## BiNi4O8 (R-3)
r²SCAN+U results
convex hull distance ΔE_hull: 133 meV per atom
density of states at the Fermi level: 0.06 per eV per atom
bare electronic specific heat coefficient γ: 1.8 mJ/(mol K²)
crystallographic density Dx: 6.40 g cm⁻³
E_form (SOC): -0.876 eV/atom

## NbMn4Co (F-43m)
PBEsol+DMFT results
γ: 12.330 mJ/(mol K²)

## BaPt2SnSb (P21/m)
r2SCAN meta-GGA results
convex hull distance ΔE_hull: 18 meV per atom
cohesive energy: 4.72 eV/atom
density of states at the Fermi level: 0.42 per eV per atom
bare electronic specific heat coefficient γ: 4.95 mJ/(mol K²)
crystallographic density Dx: 10.45 g cm⁻³
E_form (SOC): -0.851 eV/atom

## Sc3MnRu2 (P4/mmm)
r2SCAN meta-GGA results
convex hull distance ΔE_hull: 0.0 meV per atom
cohesive energy: 5.12 eV/atom
density of states at the Fermi level: 0.43 per eV per atom
bare electronic specific heat coefficient γ: 6.06 mJ/(mol K²)
crystallographic density Dx: 6.23 g cm⁻³

## CsW3Br3Cl4 (P-31c)
r²SCAN+U+rVV10 results
vibrational entropy at 50 K: 80 J/(mol K)
vibrational entropy at 100 K: 175 J/(mol K)
vibrational entropy at 200 K: 321 J/(mol K)
vibrational entropy at 298 K: 421 J/(mol K)
vibrational entropy at 600 K: 607 J/(mol K)
vibrational entropy at 1000 K: 746 J/(mol K)

## Co5Ga (Cmmm)
PBEsol+DMFT results
γ: 68.16 mJ/(mol K²)

## Sc6As3P2S (C2/m)
r2SCAN meta-GGA results
convex hull distance ΔE_hull: 7 meV per atom
cohesive energy: 5.28 eV/atom
density of states at the Fermi level: 0.17 per eV per atom
bare electronic specific heat coefficient γ: 4.9 mJ/(mol K²)
crystallographic density Dx: 4.18 g cm⁻³

## Y7Co6Sn23 (P-3m1)
r2SCAN meta-GGA results
convex hull distance ΔE_hull: 15 meV per atom
cohesive energy: 4.03 eV/atom
density of states at the Fermi level: 0.26 per eV per atom
bare electronic specific heat coefficient γ: 22.0 mJ/(mol K²)
crystallographic density Dx: 7.69 g cm⁻³
E_form (SOC): -0.357 eV/atom

## Nb4O5 (P42/nmc)
r2SCAN meta-GGA results
vibrational entropy at 50 K: 4.5 J/(mol K)
vibrational entropy at 100 K: 27.0 J/(mol K)
vibrational entropy at 200 K: 93.6 J/(mol K)
vibrational entropy at 298 K: 154.8 J/(mol K)
vibrational entropy at 600 K: 290.7 J/(mol K)
vibrational entropy at 1000 K: 400.5 J/(mol K)

## Y5NiBi2 (Pnma)
r²SCAN+rVV10 results
convex hull distance ΔE_hull: 0.0 meV per atom
cohesive energy: 4.67 eV/atom
density of states at the Fermi level: 0.57 per eV per atom
bare electronic specific heat coefficient γ: 10.72 mJ/(mol K²)
crystallographic density Dx: 6.98 g cm⁻³
E_form (SOC): -0.690 eV/atom

## NiCu2Au (I4/mmm)
r2SCAN meta-GGA results
convex hull distance ΔE_hull: 55 meV per atom
cohesive energy: 3.95 eV/atom
density of states at the Fermi level: 0.48 per eV per atom
bare electronic specific heat coefficient γ: 4.56 mJ/(mol K²)
crystallographic density Dx: 12.51 g cm⁻³
E_form (SOC): 0.004 eV/atom

## PdPtNi2GeSi (P4mm), [110] axis strained uniaxially by -2.4%
PBEsol+DMFT results
γ: 2.766 mJ/(mol K²)

## Li2CoW2O8 (P-1)
r²SCAN+U results
vibrational entropy at 50 K: 13 J/(mol K)
vibrational entropy at 100 K: 51 J/(mol K)
vibrational entropy at 200 K: 146 J/(mol K)
vibrational entropy at 298 K: 230 J/(mol K)
vibrational entropy at 600 K: 420 J/(mol K)
vibrational entropy at 1000 K: 576 J/(mol K)

## Hf2CrPt (P4/mmm)
r2SCAN meta-GGA results
convex hull distance ΔE_hull: 126 meV per atom
cohesive energy: 5.98 eV/atom
density of states at the Fermi level: 0.63 per eV per atom
bare electronic specific heat coefficient γ: 5.92 mJ/(mol K²)
crystallographic density Dx: 14.54 g cm⁻³
E_form (SOC): -0.509 eV/atom

## MgTiNi2 (P4/mmm)
r2SCAN meta-GGA results
convex hull distance ΔE_hull: 38 meV per atom
cohesive energy: 4.23 eV/atom
density of states at the Fermi level: 0.72 per eV per atom
bare electronic specific heat coefficient γ: 6.80 mJ/(mol K²)
crystallographic density Dx: 5.69 g cm⁻³

## YMnAlO5 (Pbam)
r²SCAN+U results
vibrational entropy at 50 K: 3.2 J/(mol K)
vibrational entropy at 100 K: 18.4 J/(mol K)
vibrational entropy at 200 K: 65.6 J/(mol K)
vibrational entropy at 298 K: 113.6 J/(mol K)
vibrational entropy at 600 K: 228.0 J/(mol K)
vibrational entropy at 1000 K: 323.2 J/(mol K)

## Sr2YRh9 (R-3m)
r2SCAN meta-GGA results
convex hull distance ΔE_hull: 41 meV per atom
cohesive energy: 5.02 eV/atom
density of states at the Fermi level: 0.83 per eV per atom
bare electronic specific heat coefficient γ: 23.4 mJ/(mol K²)
crystallographic density Dx: 9.22 g cm⁻³

## crystalline PtBi2
r2SCAN meta-GGA results
(V_compound − V_elements)/V_elements: -11.4 %
enthalpy of formation: -80.1 kJ/mol
decomposition energy (compound minus competing phases): -26.4 kJ/mol

## NbCoAs (Pnma)
PBEsol+DMFT results
γ: 7.176 mJ/(mol K²)

## TiRhPt (P63/mmc)
PBEsol+DMFT results
γ: 5.073 mJ/(mol K²)

## MnNi4Ga3 (R-3m)
r²SCAN, harmonic results
upper-to-lower edge frequency ratio of the lowest phonon band gap (r2SCAN, 1 if no gap): 1
zero-point energy (r2SCAN): 31.5 meV per atom
lattice vibrational entropy (r2SCAN, T = 298 K): 260.8 J/(mol K)

## Ti2Pt2SiGe (P-4m2)
GGA-PBEsol results
coefficient of linear expansion at 300 K averaged over the three principal axes: 6.651 ppm/°C
Grüneisen γ(300 K): 1.567
Cp (300 K): 137.10 J/(mol K)
entropy at 298.15 K: 169.14 J/(mol K)

## Cs4KHg3F12 (Im-3m)
r2SCAN meta-GGA results
convex hull distance ΔE_hull: 0.0 meV per atom
cohesive energy: 3.07 eV/atom
density of states at the Fermi level: 0.30 per eV per atom
bare electronic specific heat coefficient γ: 14.0 mJ/(mol K²)
crystallographic density Dx: 5.84 g cm⁻³
E_form (SOC): -2.296 eV/atom

## PtSbP (P21/c)
r2SCAN meta-GGA results
convex hull distance ΔE_hull: 104 meV per atom
cohesive energy: 4.43 eV/atom
density of states at the Fermi level: 0.08 per eV per atom
bare electronic specific heat coefficient γ: 0.57 mJ/(mol K²)
crystallographic density Dx: 9.74 g cm⁻³
E_form (SOC): -0.552 eV/atom

## Sr6Ag5Au (Cmmm)
r2SCAN meta-GGA results
convex hull distance ΔE_hull: 60 meV per atom
cohesive energy: 2.70 eV/atom
density of states at the Fermi level: 0.82 per eV per atom
bare electronic specific heat coefficient γ: 23.3 mJ/(mol K²)
crystallographic density Dx: 5.98 g cm⁻³
E_form (SOC): -0.319 eV/atom

## CaPt3Si2 (C2/m)
r2SCAN meta-GGA results
convex hull distance ΔE_hull: 36 meV per atom
cohesive energy: 5.70 eV/atom
density of states at the Fermi level: 0.28 per eV per atom
bare electronic specific heat coefficient γ: 4.02 mJ/(mol K²)
crystallographic density Dx: 10.85 g cm⁻³
E_form (SOC): -0.925 eV/atom

## hexagonal manganese telluride (MnTe)
r²SCAN+rVV10 results
vibrational entropy at 50 K: 12.6 J/(mol K)
vibrational entropy at 100 K: 35.2 J/(mol K)
vibrational entropy at 200 K: 65.8 J/(mol K)
vibrational entropy at 298 K: 84.8 J/(mol K)
vibrational entropy at 600 K: 119.2 J/(mol K)
vibrational entropy at 1000 K: 144.6 J/(mol K)
measured: standard entropy = 22.4 cal/(mol K) (polycrystal, 298.1 K, heat capacity extrapolated below 54 K, low-temperature calorimetry)

## palladium(II) selenide (PdSe) (P42/m)
r2SCAN meta-GGA results
heat capacity at 50 K and constant volume: 14.8 J/(mol K)
heat capacity at 100 K and constant volume: 31.8 J/(mol K)
heat capacity at 200 K and constant volume: 43.8 J/(mol K)
heat capacity at 298 K and constant volume: 47.0 J/(mol K)
heat capacity at 600 K and constant volume: 49.2 J/(mol K)
heat capacity at 1000 K and constant volume: 49.6 J/(mol K)

## Sr4IrSn8 (Pmm2)
r2SCAN meta-GGA results
convex hull distance ΔE_hull: 128 meV per atom
cohesive energy: 3.58 eV/atom
density of states at the Fermi level: 0.46 per eV per atom
bare electronic specific heat coefficient γ: 14.2 mJ/(mol K²)
crystallographic density Dx: 6.35 g cm⁻³
E_form (SOC): -0.477 eV/atom

## Cu3Zn13 (Amm2)
r2SCAN meta-GGA results
convex hull distance ΔE_hull: 9 meV per atom
cohesive energy: 1.99 eV/atom
density of states at the Fermi level: 0.19 per eV per atom
bare electronic specific heat coefficient γ: 7.2 mJ/(mol K²)
crystallographic density Dx: 8.07 g cm⁻³

## Ca2ZrS4 (Pbam)
r2SCAN meta-GGA results
heat capacity at 50 K and constant volume: 35.7 J/(mol K)
heat capacity at 100 K and constant volume: 93.1 J/(mol K)
heat capacity at 200 K and constant volume: 144.9 J/(mol K)
heat capacity at 298 K and constant volume: 160.3 J/(mol K)
heat capacity at 600 K and constant volume: 170.8 J/(mol K)
heat capacity at 1000 K and constant volume: 172.9 J/(mol K)

## amorphous Si58La25Al17 oxynitride with 45% N
r²SCAN+rVV10 results
remark: a learned potential made the glass
vibrational entropy at 300 K: 1.85 k_B per atom
zero-point energy per atom: 92.3 meV per atom